1. defect chalcopyrite HgAl2Te4: HSE06@PBE calculated smallest direct gap 1.917 eV